## ZnIn2Te4 in I-4, #82
DFT-HSE06 results
volume of the unit cell (Z = 2): 481.7 Å³

## SnGe7SeTe7 in Cm
PET-OMat-S (machine-learned potential) results
unit cell volume: 915.1 Å³
number of formula units Z: 2